Simulation summary

compound, space group, case, functional, remark, result
SbSiTe4, P-1, spin-unpolarized, r2SCAN+rVV10, -, calculated E_gap 0.78 eV
NaMn2CrCl8, P2/m, -, r2SCAN+U, -, saturation magnetization 0.56 T
BaSrTbBiO6, F-43m, -, DFT (r2SCAN), -, calculated density 7.25 g/cc; decomposition energy (negative if stable) 56 meV atom⁻¹
Ti5Nb3, P4/mmm, -, DFT (r2SCAN), -, calculated density 6.06 g/cc; decomposition energy (negative if stable) 73 meV atom⁻¹; energy of cohesion 5.27 eV/atom; electronic DOS g(EF) 1.21 per eV per atom
YCu9In2, R-3m, -, DFT (r2SCAN), -, Y 4d orbital occupancy per atom 2.3; band center ε_4d − EF of occupied Y states -2.87 eV; Cu 3d orbital occupancy per atom 9.8; band center ε_3d − EF of occupied Cu states -3.17 eV; In 5s orbital occupancy per atom 1.2; band center ε_5s − EF of occupied In states -5.87 eV
La2RuZn6, C2/m, -, DFT (r2SCAN), -, "abs. cross section per particle volume (small sphere in water, 400–700 nm) 16 μm²/μm³; abs. cross section per particle volume (small sphere in water, 700–1350 nm) 4.4 μm²/μm³"
AgBiSBr2, Cmcm, -, N12, -, calculated widest band gap in the vicinity of the Fermi level 0.655 eV; calculated gap between the highest occupied and lowest unoccupied levels 0.655 eV
PbB4O7, Pmn21, "Si replacing B (SiB), Wyckoff 4b, (x, y, z) = (0.12, 0.67, 0.49)", DD-RSH-CAM, further charges may be stable, (+1/0) level relative to the valence band maximum 6.44 eV; (+1/0) level's depth below the conduction band minimum 0.43 eV
CuGa2AsS2, I-4m2, -, DFT (r2SCAN), -, electron DOS effective mass 0.12 m₀; NC (300 K) 1e+18 cm^-3; energy of the next conduction band above the lowest one 1.75 eV; hole effective mass mp* 0.67 m₀; mh* (DOS) 1.5 m₀; effective density of states at the valence band edge at room temperature 4.4e+19 cm^-3
Mn2PdO6, P-31m, -, r2SCAN+U+rVV10, -, K/G 1.55; longitudinal sound velocity 5.17 km/s; transverse wave speed cT 3.04 km/s; vm 3.37 km/s; Debye temperature 455 K; minimum lattice contribution to the thermal conductivity 1.3 W m⁻¹ K⁻¹
Ba3(PSe4)(PO4), P-1, -, DFT (r2SCAN), -, r2SCAN-calculated ε_inf 4.38
K3NpO2F5, I41/amd, -, DFT (r2SCAN), -, site-resolved magnetic moment (Np) 0.80 μ_B; site-resolved magnetic moment (O) -0.04 μ_B
NaHf3S6, C2/m, -, r2SCAN+rVV10, -, a-axis plasma frequency 3.31 eV; unscreened plasma frequency along b 3.33 eV; plasma energy along the c direction 1.30 eV; highest Drude plasma frequency along any direction 3.33 eV
CdS, I4/m, -, CAM-B3LYP, -, frequency of the lowest Γ-point optical mode (negative values denote imaginary frequencies) 39.71 cm⁻¹
Sc5ZrRh6, Cmmm, -, PET-OMAD-S (machine-learned potential), -, frequency of the lowest Γ-point optical mode (negative values denote imaginary frequencies) 106.2 cm⁻¹
CsTlSn2Cl6, C2/c, -, r2SCAN+rVV10, -, main component Vzz of the EFG tensor at Sn -17.5 ×10²¹ V/m²; ηQ(Sn) 0.14